Simulation summary

Within LDA, Ni2CuSn4 (R-3m) is found to have a calculated band gap of 0.00 eV.